QSGW run on monoclinic Cd4SiSe6 (space group Cc) finished: minimum vertical gap Eg,dir in qsGW = 2.53 eV [expt.: band gap = 1.95 eV (monoclinic)]